Simulation summary

crystal & symmetry & method & result \\
\hline
Ga8GeO14 & Pmc21 & r²SCAN & cell volume 587.9 Å³; number of atoms in the cell 46 \\
Rb3BAs2 & #15 & r2SCAN+rVV10 & cell volume (Z = 4) 813.1 Å³; volume per atom 33.88 Å³ \\
FeRuIrGe & #216 & r²SCAN & cell volume 216.5 Å³; number of atoms in the cell 16 \\
LiAlSiS4 & I-4 & GGA-PBEsol & cell volume (14 atoms) 294.2 Å³ \\
Sn2PbGe2STe4 & #1 & GGA-PBEsol & cell volume 288.9 Å³; number of atoms in the cell 10 \\
Pb4SnSSe4 & R3m & r²SCAN & cell volume (hexagonal axes, 30 atoms) 853.5 Å³; volume per atom 28.45 Å³ \\
InAgO & #67 & GGA-PBE & cell volume (Z = 4) 248.9 Å³ \\
chalcopyrite magnesium germanium arsenide & - & SG4 & cell volume (Z = 4) 391.3 Å³ \\
CeCo2Be2B4 & #71 & GGA-PBE & cell volume (Z = 2) 174.2 Å³ \\
NaSr2Y2Os6Si6 & #38 & r²SCAN & cell volume (34 atoms) 721.1 Å³; volume per atom 21.21 Å³ \\
SrSb3 & #12 & vdW-DF2 & cell volume (16 atoms) 607.0 Å³; volume per atom 37.94 Å³ \\
Y4Ru4Ga & C2/m & GGA-PBEsol & cell volume (Z = 2) 371.2 Å³; volume per atom 20.62 Å³ \\